r²SCAN gives Cu5HgS4 in C2, no. 5 a unit cell volume of 692.8 Å³, a number of formula units Z of 4 and a volume per atom of 17.32 Å³. PET-MAD-S 1.6 (machine-learned potential) gives ilmenite-type ZnTiO3 in R-3 a unit cell volume (hexagonal axes) of 308.7 Å³ and a number of atoms in the cell of 30. r²SCAN+rVV10 gives Al3PAs2 in I-4m2, no. 119 a unit cell volume of 263.0 Å³ and a number of atoms in the cell of 12. GFN1-xTB (tight binding) gives C3Ge12Si in R3m, no. 160 a unit cell volume (hexagonal axes) of 941.5 Å³, a number of atoms in the cell of 48 and a volume per atom of 19.61 Å³. r²SCAN gives Pt2AuTe3 in P-3m1 a unit cell volume (12 atoms) of 284.3 Å³. AM05 predicts that RhCu4 in I4/m, no. 87 has a unit cell volume of 118.4 Å³, a number of atoms in the cell of 10 and a volume per atom of 11.84 Å³. rev-vdW-DF2 predicts that MnFe3Se4F4 in P3m1, no. 156 has a unit cell volume of 193.5 Å³ and a number of formula units Z of 1. GGA-PBE predicts that RbMnSb in P4/nmm has a unit cell volume of 190.7 Å³ and a number of atoms in the cell of 6. RPBE gives Ce2O3 in P-3m1 a unit cell volume (5 atoms) of 79.80 Å³. GGA-PBEsol predicts that NbRuCoAl in P4mm has a unit cell volume of 54.39 Å³ and a number of formula units Z of 1. r²SCAN+SOC gives TiCu2Ga in P6_3/mmc, no. 194 a unit cell volume of 110.2 Å³ and a number of formula units Z of 2. r²SCAN+D4 gives Zr2SnC MAX phase in P63/mmc a unit cell volume of 143.7 Å³ and a number of formula units Z of 2. GGA-PBEsol predicts that Ti2RhC in R-3m, no. 166 has a unit cell volume (hexagonal axes, 12 atoms) of 148.8 Å³ and a volume per atom of 12.40 Å³. r²SCAN+rVV10 gives Mn2SbBr in R-3m, no. 166 a unit cell volume (hexagonal axes) of 288.0 Å³, a number of atoms in the cell of 12 and a volume per atom of 24.00 Å³. r²SCAN+D3(BJ) gives BaTiP2O8 in P-3m1, no. 164 a unit cell volume of 167.1 Å³ and a number of formula units Z of 1. r²SCAN predicts that Ba2Pt6GeSb in R-3m has a unit cell volume (hexagonal axes, 30 atoms) of 694.8 Å³.